Computed values

DFT-PBEsol predicts that MgHg5S6 (magnesium mercury sulfide) (C222, no. 21) (remark: doubtful) has a V/N of 25 A^3/atom. MS-PBEl predicts that Ba2SnPbO6 (barium tin lead oxide) (Fm-3m, no. 225) has a ΔE_f of -1.9 eV per atom.